First-principles data

According to r2SCAN meta-GGA, Li₅VO₄ [P1̄] has a MFA critical temperature T_c of 159 K, an asymptotic Curie temperature of -154 K, a magnon energy bandwidth of 43 meV and a largest spin-wave velocity of 20 km s⁻¹.
At the r2SCAN+U+rVV10 level, molybdenum(III) bromide [P6₃/mcm] shows a MFA critical temperature T_c of 602 K, an asymptotic Curie temperature of -640 K, a magnon energy bandwidth of 101 meV, a largest spin-wave velocity of 49 km s⁻¹ and a velocity of the slowest spin waves of 6.0 km s⁻¹.
At the r2SCAN meta-GGA level, Mg₁₄NiVO₁₆ [Pmmm] shows a MFA critical temperature T_c of 286 K, an asymptotic Curie temperature of -150 K, a magnon energy bandwidth of 89 meV and a largest spin-wave velocity of 29 km s⁻¹.
At the r2SCAN meta-GGA level, V₃Pd₂ [I4/mmm] (remark: The state that began with all its spins parallel has lost its moments, and lies 16 meV per spin above this order in r2SCAN, which is far less than parallel spins do in the model. So its spins don't follow the model, and none of these values can be relied on) shows a MFA critical temperature T_c of 764 K and a magnon energy bandwidth of 492 meV.
At the r2SCAN+U level, MnV(PO₄)₂F₂ [P1̄] shows a MFA critical temperature T_c of 21 K, an asymptotic Curie temperature of 7.6 K, a magnon energy bandwidth of 4.6 meV and a largest spin-wave velocity of 1.2 km s⁻¹.
According to r2SCAN meta-GGA, BaV₂P₂ [I4/mmm] has a MFA critical temperature T_c of 286 K, an asymptotic Curie temperature of -399 K, a magnon energy bandwidth of 211 meV and a velocity of the slowest spin waves of 45 km s⁻¹.